DFT results

compound, symmetry, system, theory, remark, result
tetragonal zirconium germanate (ZrGeO₄), "I4₁/a, no. 88", (001) surface plane, "HSE06, as a correction to r²SCAN+rVV10", -, E_vac − E_VBM (HSE06) 8.74 eV; HSE06 electron affinity of the most stable surface 2.93 eV
orthorhombic K₂Cu₂GeSe₄(001) surface, "Ibam, no. 72", -, "HSE06, as a correction to r²SCAN+rVV10", -, E_vac − E_VBM (HSE06) 2.49 eV; depth of the HSE06 conduction band minimum below the vacuum level 0.76 eV
monoclinic mercury(II) metavanadate (HgV₂O₆), "C2/m, no. 12", (201) surface plane, "HSE06, with the vacuum from r²SCAN+rVV10", -, E_vac − E_VBM (HSE06) 8.28 eV; HSE06 electron affinity of the most stable surface 4.93 eV
monoclinic strontium selenite (SrSeO₃), "P2₁/m, no. 11", (001) surface plane, "HSE06, as a correction to r²SCAN+rVV10", about 0.5 eV more on a face of like energy, E_vac − E_VBM (HSE06) 6.37 eV; depth of the HSE06 conduction band minimum below the vacuum level 1.26 eV
Cd7PdCl12F6, P312, (0001) surface, "HSE06, as a correction to r²SCAN+rVV10", -, E_vac − E_VBM (HSE06) 8.71 eV; HSE06 electron affinity of the most stable surface 5.75 eV
orthorhombic ordered W₀.₆Mo₀.₄O₃(100) surface, "Pnma, no. 62", -, "HSE06, as a correction to r²SCAN+rVV10", -, E_vac − E_VBM (HSE06) 8.77 eV; depth of the HSE06 conduction band minimum below the vacuum level 6.02 eV